Zn2GeSiAs4 (space group I-4), p-type transport by HSE06 + spin-orbit coupling -> highest power factor over relaxation time (300 K) 8.4 ×10¹⁰ W/(m K² s), highest power factor over relaxation time (600 K) 31 ×10¹⁰ W/(m K² s), highest power factor over relaxation time (900 K) 61 ×10¹⁰ W/(m K² s)
Ag2MgSnS4 (space group I-4), p-type transport by r2SCAN + spin-orbit coupling (remark: The undoped crystal's own electrons and holes change the coefficient by 10 μV/K or more up to 10¹⁸ per cm³ at 900 K, and the second set's often at heavier doping and lower temperature too. Those values hang on the gap, and on giving electrons and holes the same relaxation time. r2SCAN usually makes a gap too narrow. HSE06 gives these bands a gap of 1.94 eV) -> highest power factor over relaxation time (300 K) 11 ×10¹⁰ W/(m K² s), highest power factor over relaxation time (600 K) 28 ×10¹⁰ W/(m K² s), highest power factor over relaxation time (900 K) 40 ×10¹⁰ W/(m K² s)
Sr4AsNTe (space group Cmcm), electron transport by HSE06 + spin-orbit coupling -> highest power factor over relaxation time (with a coefficient of at least 100 microvolt per K, 900 K) 13 ×10¹⁰ W/(m K² s)
Ba5Se4S (space group Immm), electrons by HSE06 + spin-orbit coupling -> highest power factor over relaxation time (300 K) 9.5 ×10¹⁰ W/(m K² s), highest power factor over relaxation time (600 K) 28 ×10¹⁰ W/(m K² s), highest power factor over relaxation time (900 K) 51 ×10¹⁰ W/(m K² s)
Mg2CdZnSe4 (space group I-42m), electron transport by r2SCAN + spin-orbit coupling -> highest power factor over relaxation time (300 K) 1.7 ×10¹⁰ W/(m K² s), highest power factor over relaxation time (600 K) 4.6 ×10¹⁰ W/(m K² s), highest power factor over relaxation time (900 K) 8.2 ×10¹⁰ W/(m K² s)
HgGa2Se2 (space group R-3m), electron transport by HSE06 + spin-orbit coupling -> highest power factor over relaxation time (300 K) 9.5 ×10¹⁰ W/(m K² s), highest power factor over relaxation time (600 K) 36 ×10¹⁰ W/(m K² s), highest power factor over relaxation time (900 K) 74 ×10¹⁰ W/(m K² s)
CdIn2SnAs4 (space group I-42m), p-type transport by r2SCAN + spin-orbit coupling (remark: The undoped crystal's own electrons and holes change the coefficient by 10 μV/K or more up to 10¹⁹ per cm³ at 300 K, up to 10¹⁹ at 600 K and up to 10²⁰ at 900 K, and the second set's often at heavier doping and lower temperature too. Those values, of which some even have their sign reversed, hang on the gap, and on giving electrons and holes the same relaxation time. r2SCAN usually makes a gap too narrow. HSE06 gives these bands a gap of 0.30 eV) -> highest power factor over relaxation time (300 K) 8.3 ×10¹⁰ W/(m K² s), highest power factor over relaxation time (600 K) 29 ×10¹⁰ W/(m K² s), highest power factor over relaxation time (900 K) 55 ×10¹⁰ W/(m K² s)
RbBiSiS4 (space group P21/c), holes by HSE06 + spin-orbit coupling -> highest power factor over relaxation time (300 K) 14 ×10¹⁰ W/(m K² s), highest power factor over relaxation time (600 K) 19 ×10¹⁰ W/(m K² s), highest power factor over relaxation time (900 K) 22 ×10¹⁰ W/(m K² s)
CsCd(NO2)3 (space group R3), holes by r2SCAN + spin-orbit coupling -> highest power factor over relaxation time (300 K) 25 ×10¹⁰ W/(m K² s), highest power factor over relaxation time (600 K) 43 ×10¹⁰ W/(m K² s), highest power factor over relaxation time (900 K) 56 ×10¹⁰ W/(m K² s)
La2MgO4 (space group I4/mmm), p-type transport by HSE06 + spin-orbit coupling -> highest power factor over relaxation time (300 K) 16 ×10¹⁰ W/(m K² s), highest power factor over relaxation time (600 K) 33 ×10¹⁰ W/(m K² s), highest power factor over relaxation time (900 K) 51 ×10¹⁰ W/(m K² s)
Li4SnS4 (space group Pnma), holes by r2SCAN + spin-orbit coupling -> highest power factor over relaxation time (300 K) 8.4 ×10¹⁰ W/(m K² s), highest power factor over relaxation time (600 K) 18 ×10¹⁰ W/(m K² s), highest power factor over relaxation time (900 K) 23 ×10¹⁰ W/(m K² s)
InSiS3 (space group C2/m), electrons by r2SCAN + spin-orbit coupling -> highest power factor over relaxation time (300 K) 12 ×10¹⁰ W/(m K² s), highest power factor over relaxation time (600 K) 35 ×10¹⁰ W/(m K² s), highest power factor over relaxation time (900 K) 57 ×10¹⁰ W/(m K² s)